Task: estimate the DFT (r2SCAN) result for V4Sr4O11 [C2].
Answer: unit cell volume (Z = 2) 491.7 Å³

Task: estimate the hybrid DFT (HSE06) result for Cs4TeSeS4 [Cm].
Answer: unit cell volume 748.5 Å³ and number of atoms in the cell 20

Q: What does r2SCAN+rVV10 give for C14H7N3O6 [P2/c]?
A: The unit cell volume (Z = 2) is 625.2 Å³.

Q: What does PBE+D3 give for BaGeO3 [R32]?
A: The unit cell volume (hexagonal axes) is 447.5 Å³, the number of atoms in the cell is 30 and the volume per atom is 14.92 Å³.

Task: estimate the DFT (r2SCAN) result for HgPdTl2Cl6 [C2/m].
Answer: unit cell volume 580.1 Å³ and number of formula units Z 2

Task: estimate the vdW-DF-C09 result for TiBaP2 [R-3m].
Answer: unit cell volume (hexagonal axes, 12 atoms) 265.4 Å³

Q: What does hybrid DFT (HSE06) give for Y2ScAl6 [P6/mmm]?
A: The unit cell volume is 180.2 Å³ and the number of atoms in the cell is 9.

Q: What does HSE03 give for TlAlP2 [I-42d]?
A: The unit cell volume (Z = 4) is 376.9 Å³ and the volume per atom is 23.56 Å³.

Q: What does DFT (r2SCAN) give for Ta2ZnGa3 [R-3m]?
A: The unit cell volume (hexagonal axes) is 270.0 Å³ and the number of formula units Z is 3.

Task: estimate the DFT (r2SCAN) result for SnHg2GeAs3P [P1].
Answer: unit cell volume 209.0 Å³, number of atoms in the cell 8 and volume per atom 26.13 Å³

Task: estimate the PET-OMAD-S (machine-learned potential) result for SnSi3O8 [Cmmm].
Answer: unit cell volume 212.9 Å³ and number of formula units Z 2

Q: What does DFT (r2SCAN) give for Ru3CrTi4 [P4/mmm]?
A: The unit cell volume (Z = 1) is 115.4 Å³.